Computed values

When AgCuIrF6 (P42nm) is calculated with DFT (r2SCAN), the saturation magnetisation μ_0M_s is 0.096 T and the spin polarization at the Fermi level is -100 %. When C6Cl2N2S4 (P21/c) (+1.2% (001) biaxial strain) is calculated with HSE06+D3, the calculated electronic band gap is 1.5 eV.